Simulation summary

According to WC, tetragonal YSrF5 (P4/mmm, tetragonal) has an effective mass of electrons of 0.84 m_e.

At the r2SCAN+rVV10 level, Sr3SbN (P63/mmc) shows an effective mass of electrons of 0.46 m_e.

At the r2SCAN+rVV10 level, monoclinic Ag2Gd2TeSe3 (Cm, monoclinic) shows an effective mass of electrons of 0.45 m_e.

According to r2SCAN+rVV10, Cs4HClF2 (P2/m) has an effective mass of electrons of 0.77 m_e.

According to DFT (r2SCAN), CaLaAl3O7 (Cmm2) has an effective mass of electrons of 0.55 m_e.

At the mBJ level, chalcopyrite-type CuPN2 (-2.4% uniaxial deformation along [001]) shows an effective mass of electrons of 0.43 m_e.

According to DFT (r2SCAN), orthorhombic OsK3N3 (Cmcm, orthorhombic) has an effective mass of electrons of 4.70 m_e.

According to DFT (r2SCAN), cubic Be4OsHf (F-43m, cubic) has an effective mass of electrons of 0.22 m_e.

At the DFT (r2SCAN) level, hexagonal Ca10Si3O24S3F2 (P-6, hexagonal) shows an effective mass of electrons of 0.55 m_e.

At the DFT (r2SCAN) level, cubic NbSBr (F-43m, cubic) shows an effective mass of electrons of 3.60 m_e.

According to r2SCAN+rVV10, La2OSe2 (Cmc21) has an effective mass of electrons of 0.66 m_e.

According to DFT (r2SCAN), orthorhombic SnCaBa (Pnma, orthorhombic) has an effective mass of electrons of 0.31 m_e.